Simulation summary

## Ge$_9$As$_2$Te$_9$ (R3m)
r²SCAN+rVV10 results
volume of the conventional unit cell (hexagonal axes, Z = 3): 1654 Å³

## TaMoWReSe$_8$ (Pmm2)
HSE06+D3(BJ) results
volume of the conventional unit cell (Z = 1): 225.7 Å³

## Ti$_2$Ag$_5$ (R$\bar{3}$m)
GGA-PBEsol results
volume of the conventional unit cell (hexagonal axes): 349.7 Å³
number of atoms in the cell: 21

## Sr3Cu2O4 (Cmcm)
r²SCAN results
volume of the conventional unit cell (Z = 8): 1081 Å³

## YSb$_3$S$_6$ (Pmn2$_1$)
HSEsol results
volume of the conventional unit cell: 467.0 Å³
number of atoms in the cell: 20

## FeCo$_2$Ni$_3$ (C2/m)
MEAM (force field) results
volume of the conventional unit cell (Z = 2): 134.1 Å³

## Zr$_2$Pt$_2$Se$_7$Te (P3m1)
rev-vdW-DF2 results
volume of the conventional unit cell: 284.0 Å³
number of formula units Z: 1
volume per atom: 23.67 Å³

## AlNbCO (P3m1)
GGA-PBEsol results
volume of the conventional unit cell: 49.68 Å³
number of formula units Z: 1

## OsAsSb (Pmn2$_1$)
vdW-DF-C09 results
volume of the conventional unit cell: 117.0 Å³
number of atoms in the cell: 6

## Rb2PtCl2F4 (I4/mmm)
optB86b-vdW results
volume of the conventional unit cell: 362.3 Å³
number of formula units Z: 2

## MnRhH$_3$ (R$\bar{3}$c)
r²SCAN results
volume of the conventional unit cell (hexagonal axes, Z = 6): 240.0 Å³

## Mg7FeSi4O16 (P-1)
r²SCAN+U results
volume of the conventional unit cell: 291.5 Å³
number of atoms in the cell: 28
volume per atom: 10.41 Å³

## YScGa$_2$N$_4$ (I$\bar{4}$)
r²SCAN results
volume of the conventional unit cell: 219.0 Å³
number of formula units Z: 2

## ordered Cd$_{0.25}$Zn$_{0.75}$O (Amm2)
GGA-PBE results
volume of the conventional unit cell (16 atoms): 213.9 Å³

## NbTi$_2$W$_3$N$_6$ (P3m1)
MACE-MPA-0 (machine-learned potential) results
volume of the conventional unit cell (12 atoms): 121.1 Å³

## Ba$_2$ZrNbO$_6$ (P4/mmm)
SevenNet-0 (machine-learned potential) results
volume of the conventional unit cell: 148.7 Å³
number of atoms in the cell: 10

## TiV$_3$ (P4/nmm)
revTPSS results
volume of the conventional unit cell: 112.2 Å³
number of formula units Z: 2

## V$_4$CrCo (P4/mmm)
PET-OMat-S (machine-learned potential) results
volume of the conventional unit cell: 75.27 Å³
number of atoms in the cell: 6

## Ge3C (P-4m2)
PET-OMat-S (machine-learned potential) results
volume of the conventional unit cell: 69.66 Å³
number of atoms in the cell: 4

## BiBr$_3$ (P6$_3$/m)
r²SCAN results
volume of the conventional unit cell (Z = 2): 292.5 Å³
volume per atom: 36.56 Å³

## SrYFe$_2$O$_5$ (P4/mmm)
N12 results
remark: doubtful
volume of the conventional unit cell (Z = 1): 101.9 Å³

## Ba$_3$La$_4$O$_9$ (R3)
MACE-MPA-0 (machine-learned potential) results
volume of the conventional unit cell (hexagonal axes, 48 atoms): 965.9 Å³

## NaLaTi2O6 (R3)
r²SCAN results
volume of the conventional unit cell (hexagonal axes): 346.8 Å³
number of atoms in the cell: 30

## In$_2$AlP$_3$ (I$\bar{4}$m2)
GGA-PBEsol results
volume of the conventional unit cell (12 atoms): 283.2 Å³